We ran DFT (r2SCAN) on Au8SnSb6 (P-1) and found that its atomic volume is 24.3 Å^3/atom.